DFT results

Within r2SCAN, amorphous Si-Ta-Al-O-N (cation ratio Si:Ta:Al = 47:43:10, N/(N+O) = 0.35) (remark: a learned potential made the glass) is found to have a computed band gap including tail states of 2.509 eV.

amorphous SiAlLaOx (Si:Al:La = 62:33:5) was studied in HSE06 (remark: a learned potential made the glass), where its computed band gap including tail states equals 5.853 eV.

Within HSE06, amorphous Si-Sr-Ti-O-N (cation ratio Si:Sr:Ti = 76:15:9, N/(N+O) = 0.07) (remark: a learned potential made the glass) is found to have a computed band gap including tail states of 3.650 eV.

amorphous SiTaScOx (Si:Ta:Sc = 50:39:11) was studied in r2SCAN (remark: a learned potential made the glass), where its computed band gap including tail states equals 4.048 eV.

amorphous SiTaTiOx (Si:Ta:Ti = 49:41:10) was studied in HSE06 (remark: a learned potential made the glass), where its computed band gap including tail states equals 4.941 eV.

amorphous Si80Mg20 oxynitride with 37% N was studied in HSE06 (remark: a learned potential made the glass), where its computed band gap including tail states equals 4.365 eV.